We ran r2SCAN on Th3NpN6 (R-3) and found that its unit-cell volume (hexagonal axes) is 1024 Å³, its number of atoms in the cell is 60 and its volume per atom is 17.06 Å³.
We ran r2SCAN+rVV10 on C12H20N4O12P4 (P-1, No. 2) and found that its unit-cell volume (52 atoms) is 491.9 Å³.
We ran MACE-MPA-0 (machine-learned potential) on MgZnCd2O4 (Cmc21) and found that its unit-cell volume (32 atoms) is 463.5 Å³.
We ran LDA on W (Im-3m) and found that its unit-cell volume is 30.82 Å³ and its number of atoms in the cell is 2.
When B2 ruthenium aluminide (Pm-3m, No. 221) is calculated with PET-OMat-S (machine-learned potential), the unit-cell volume is 27.14 Å³, the number of atoms in the cell is 2 and the volume per atom is 13.57 Å³.
When Li2Ge2Se3 (C2/m) is calculated with PBEsol, the unit-cell volume (14 atoms) is 324.5 Å³.
We ran r2SCAN+rVV10 on tribromofluoromethane (Pnma, No. 62) and found that its unit-cell volume is 505.0 Å³, its number of atoms in the cell is 20 and its volume per atom is 25.25 Å³.
When ilmenite-type magnesium metastannate (R-3, No. 148) is calculated with HSE06, the unit-cell volume (hexagonal axes) is 337.2 Å³ and the number of atoms in the cell is 30.
We ran MACE-MPA-0 (machine-learned potential) on AgPd3 (Pm-3m, No. 221) and found that its unit-cell volume (Z = 1) is 63.94 Å³.
We ran PBEsol on RbNiSbF6 (P3) and found that its unit-cell volume is 156.2 Å³ and its number of atoms in the cell is 9.
We ran SCAN+rVV10 on titanium disulfide (Cm, No. 8) and found that its unit-cell volume (Z = 2) is 115.9 Å³ and its volume per atom is 19.31 Å³.
When Ba2BiInS5 (Cmc21) is calculated with r2SCAN+rVV10, the unit-cell volume is 978.1 Å³ and the number of formula units Z is 4.